{"formula": "monoclinic ZrS₃", "sg": "P2₁/m, No. 11", "xc": "r2SCAN+rVV10", "cell volume V [Å³]": 167.4, "number of atoms in the cell": 8, "volume per atom [Å³]": 20.92}
{"formula": "calcite-type GaBO₃", "xc": "optB88-vdW", "cell volume V (hexagonal axes, 30 atoms) [Å³]": 264.6, "volume per atom [Å³]": 8.820}